Formula  Space group  System  Method  Result
Ba₂CeZnS₅  Cmc2₁  -  r²SCAN+rVV10  formation energy per atom -2.0 eV per atom
Sr₃ScSb₃ (100)  P2₁/c  SrSb termination above Sr  r²SCAN+rVV10  position of filled surface states above the valence band edge 0.10 eV; isotropic part of the surface stress tensor (positive for tension) 0.4 N/m
Sr₂SnSbS₅  Cmc2₁  -  r²SCAN+rVV10  formation energy per atom -1.3 eV per atom
MgHgBeS3  P3m1  -  MACE-MPA-0 (machine-learned potential)  V/N 21 Å³/atom